Simulation summary

Formula  Space group  System  Functional  Remark  Result
Ga6NP5  Pmm2, orthorhombic  -  PET-OMat-S (machine-learned potential)  -  lowest optical phonon frequency at Γ (imaginary shown as negative) 71.54 cm⁻¹; directionally averaged lattice thermal conductivity κ_L at 300 K 21.80 W m-1 K-1; orientation-averaged phonon thermal conductivity at 300 K for isotopically pure material 22.48 W m-1 K-1
Fe2Sr2OS2H2  I4/mmm, tetragonal  -  HSE06  -  lowest optical phonon frequency at Γ (imaginary shown as negative) 85.08 cm⁻¹
ordered Lu2Se1.5S1.5  Pmc2_1, orthorhombic  -  PBEsol  -  lowest optical phonon frequency at Γ (imaginary shown as negative) 38.14 cm⁻¹
In2Ga4NP4As  P1  -1% biaxial strain in the (100) plane  r2SCAN  -  lowest optical phonon frequency at Γ (imaginary shown as negative) 67.83 cm⁻¹
GaAlP2  Cm  -  PBEsol  -  lowest optical phonon frequency at Γ (imaginary shown as negative) 80.07 cm⁻¹; mean electronic dielectric constant ε_∞ 9.419; n_avg (long-wavelength limit, mean over directions) 3.069
AgCuSrGeS3Se  P1, triclinic  P = 8 GPa  HISS  doubtful: this method may have relaxed the cell to another structure than the given one  lowest optical phonon frequency at Γ (imaginary shown as negative) 24.39 cm⁻¹
SnZrS4  P2_1/m, monoclinic  -  MACE-MPA-0+D3(BJ) (machine-learned potential)  -  lowest optical phonon frequency at Γ (imaginary shown as negative) 45.83 cm⁻¹
CdCl2-type magnesium chloride  -  -  r2SCAN+D3(BJ)  -  lowest optical phonon frequency at Γ (imaginary shown as negative) 163.0 cm⁻¹; directionally averaged lattice thermal conductivity κ_L at 300 K 7.626 W m-1 K-1; κ_lat ⊥ c at 300 K 10.68 W m-1 K-1; orientation-averaged phonon thermal conductivity at 300 K for isotopically pure material 7.817 W m-1 K-1
AlSb  P63/mmc  +2% biaxial strain in the (0001) plane, other dimensions held  HSE06  -  lowest optical phonon frequency at Γ (imaginary shown as negative) 95.76 cm⁻¹
Au6As2O6SeS  R3, rhombohedral  -  MACE-MPA-0 (machine-learned potential)  -  lowest optical phonon frequency at Γ (imaginary shown as negative) 27.89 cm⁻¹
Sc2Te  P-3m1  -  PBEsol  -  lowest optical phonon frequency at Γ (imaginary shown as negative) 158.7 cm⁻¹
SnPb4S4Se  R3m, rhombohedral  -  PBEsol  -  lowest optical phonon frequency at Γ (imaginary shown as negative) 33.86 cm⁻¹
Ga5InBSb7  R3m, rhombohedral  -  PET-OMAD-S (machine-learned potential)  -  lowest optical phonon frequency at Γ (imaginary shown as negative) 22.28 cm⁻¹
alpha-strontium metasilicate  C2/c, monoclinic  under biaxial strain of +1.6% in the (100) plane  PBEsol  -  lowest optical phonon frequency at Γ (imaginary shown as negative) 80.84 cm⁻¹
AlIn3NSb3  Amm2, orthorhombic  +4.5% shear, axes [010] and [001]  HISS  -  lowest optical phonon frequency at Γ (imaginary shown as negative) 41.39 cm⁻¹
GaInAg2Se4  I-42m, tetragonal  -  r2SCAN  -  lowest optical phonon frequency at Γ (imaginary shown as negative) 32.93 cm⁻¹; directionally averaged lattice thermal conductivity κ_L at 300 K 1.062 W m-1 K-1; κ_lat ⊥ c at 300 K 1.184 W m-1 K-1; orientation-averaged phonon thermal conductivity at 300 K for isotopically pure material 1.067 W m-1 K-1